Calculated properties

| compound | space group | theory | result |
|---|---|---|---|
| Rb(O2)3 | C2/c | hybrid DFT (HSE06) | magnitude of the largest O magnetic moment within atomic spheres 0.51 μ_B |
| C5H4CuN2O4 | P2_1/c | hybrid DFT (HSE06) | magnitude of the largest Cu magnetic moment within atomic spheres 0.77 μ_B |
| AgTeO4 | Cccm | hybrid DFT (HSE06) | magnitude of the largest Ag magnetic moment within atomic spheres 0.48 μ_B |
| V2AtBr5 | C2 | hybrid DFT (HSE06) | magnitude of the largest V magnetic moment within atomic spheres 1.81 μ_B |
| CaBiFe2O6 | R3 | hybrid DFT (HSE06) | magnitude of the largest Fe magnetic moment within atomic spheres 3.96 μ_B; magnitude of the largest O magnetic moment within atomic spheres 0.16 μ_B; magnitude of the largest Bi magnetic moment within atomic spheres 0.10 μ_B |
| KLiWBr6 | P-31c | hybrid DFT (HSE06) | magnitude of the largest W magnetic moment within atomic spheres 1.35 μ_B |
| Co(SO4)2 | P1 | hybrid DFT (HSE06) | magnitude of the largest Co magnetic moment within atomic spheres 3.11 μ_B; magnitude of the largest O magnetic moment within atomic spheres 0.48 μ_B |
| K2TlFeF6 | P21/c | hybrid DFT (HSE06) | magnitude of the largest Fe magnetic moment within atomic spheres 4.12 μ_B |
| Li2Ba2TcO6 | R-3m | hybrid DFT (HSE06) | magnitude of the largest Tc magnetic moment within atomic spheres 0.55 μ_B |
| LaO2 | P-1 | hybrid DFT (HSE06) | magnitude of the largest O magnetic moment within atomic spheres 0.31 μ_B |
| La2CoMnO6 (lanthanum cobalt manganite) | C2/m | hybrid DFT (HSE06) | magnitude of the largest Mn magnetic moment within atomic spheres 2.75 μ_B; magnitude of the largest Co magnetic moment within atomic spheres 2.55 μ_B |
| Rb2Cu3FeF12 | C2/m | hybrid DFT (HSE06) | magnitude of the largest Fe magnetic moment within atomic spheres 4.07 μ_B; magnitude of the largest Cu magnetic moment within atomic spheres 1.07 μ_B; magnitude of the largest F magnetic moment within atomic spheres 0.14 μ_B |
| BiMgPtO6 | P4_2nm | hybrid DFT (HSE06) | magnitude of the largest Pt magnetic moment within atomic spheres 0.34 μ_B; magnitude of the largest O magnetic moment within atomic spheres 0.18 μ_B |
| Ba3Ta4MoO15 | P4/mbm | hybrid DFT (HSE06) | magnitude of the largest Mo magnetic moment within atomic spheres 1.07 μ_B |
| Rb2ZnF6 | Fm-3m | hybrid DFT (HSE06) | magnitude of the largest Zn magnetic moment within atomic spheres 0.42 μ_B; magnitude of the largest F magnetic moment within atomic spheres 0.26 μ_B |
| ZnCoGeO4 | Cmcm | hybrid DFT (HSE06) | magnitude of the largest Co magnetic moment within atomic spheres 2.63 μ_B |
| Cs2SnVCl6 | Fm-3m | hybrid DFT (HSE06) | magnitude of the largest V magnetic moment within atomic spheres 2.51 μ_B |
| Ba2CeSbO6 | C2/m | hybrid DFT (HSE06) | magnitude of the largest Ce magnetic moment within atomic spheres 0.93 μ_B |
| Cu6AlO8Cl | R-3m | hybrid DFT (HSE06) | magnitude of the largest Cu magnetic moment within atomic spheres 0.70 μ_B; magnitude of the largest O magnetic moment within atomic spheres 0.12 μ_B |
| AgNi2IrO6 | R3 | hybrid DFT (HSE06) | magnitude of the largest Ni magnetic moment within atomic spheres 1.67 μ_B; magnitude of the largest Ir magnetic moment within atomic spheres 0.95 μ_B; magnitude of the largest Ag magnetic moment within atomic spheres 0.20 μ_B; magnitude of the largest O magnetic moment within atomic spheres 0.12 μ_B |
| BaAg2CuF6 | P2_1/c | hybrid DFT (HSE06) | magnitude of the largest Cu magnetic moment within atomic spheres 0.82 μ_B |
| Na2CaFeO4 | I-4 | hybrid DFT (HSE06) | magnitude of the largest Fe magnetic moment within atomic spheres 3.03 μ_B; magnitude of the largest O magnetic moment within atomic spheres 0.12 μ_B |
| FeBrCl5 | C2 | hybrid DFT (HSE06) | magnitude of the largest Fe magnetic moment within atomic spheres 3.59 μ_B; magnitude of the largest Cl magnetic moment within atomic spheres 0.16 μ_B |
| RaY2CoO5 | Immm | hybrid DFT (HSE06) | magnitude of the largest Co magnetic moment within atomic spheres 2.48 μ_B |
| Mg30ZnCoO32 | P4/mmm | hybrid DFT (HSE06) | magnitude of the largest Co magnetic moment within atomic spheres 2.61 μ_B |
| C14H8CuF4N4O4 | P-1 | hybrid DFT (HSE06) | magnitude of the largest Cu magnetic moment within atomic spheres 0.73 μ_B |
| Cr2TiO5 | Cmcm | hybrid DFT (HSE06) | magnitude of the largest Cr magnetic moment within atomic spheres 2.43 μ_B |
| YNiRhGe2 | I-4m2 | hybrid DFT (HSE06) | magnitude of the largest Ni magnetic moment within atomic spheres 0.70 μ_B; magnitude of the largest Rh magnetic moment within atomic spheres 0.24 μ_B |
| C14H18Co2N2O14 | P-1 | hybrid DFT (HSE06) | magnitude of the largest Co magnetic moment within atomic spheres 2.62 μ_B |
| Sr2PtScO6 | Fm-3m | hybrid DFT (HSE06) | magnitude of the largest Pt magnetic moment within atomic spheres 0.34 μ_B |
| coffinite (uranium(IV) silicate) | - | hybrid DFT (HSE06) | magnitude of the largest U magnetic moment within atomic spheres 1.70 μ_B |
| Ag2MgNiF6 | Fm-3m | hybrid DFT (HSE06) | magnitude of the largest Ni magnetic moment within atomic spheres 1.76 μ_B |